According to DFT (r2SCAN), Ti3O4F in Immm, #71 has a unit cell volume (Z = 2) of 170.9 Å³ and a volume per atom of 10.68 Å³. At the rVV10 level, the gallium nitride GaN in P6_3/mmc, #194 shows a unit cell volume (4 atoms) of 63.82 Å³. According to DFT-PBEsol, ZnAu2SiS4 in Pmn2_1, #31 has a unit cell volume (Z = 2) of 321.2 Å³. At the PBE+D4 level, SeS2 in C2 shows a unit cell volume of 138.7 Å³, a number of formula units Z of 2 and a volume per atom of 23.12 Å³.